Calculated properties

Crystal, Space group, Method, Remark, Result
AgMnO2, C2/m, HSE06, not the ground state; without LO-TO splitting, highest zone-center phonon frequency 670 cm-1
Ag2O4SiZn, I-4, r2SCAN, -, powder d 14.1 pm/V; largest d with pump and harmonic polarised alike 19.3 pm/V; Miller ratio 0.482 pm/V
intermetallic SmPtAl, Pnma, r2SCAN, -, interband ε2 (3 eV) 9.4; interband ε2 (5 eV) 8.4
CoH6O6Sr2, P21/c, r2SCAN+U, -, "electrons per atom (filled shells, Co 3d) 7.2; band centre from the valence band top (filled shells, Co 3d) -2.21 eV; electrons per atom (filled shells, O 2p) 5.2; band centre from the valence band top (filled shells, O 2p) -3.23 eV; electrons per atom (filled shells, H 1s) 0.3; band centre from the valence band top (filled shells, H 1s) -6.06 eV"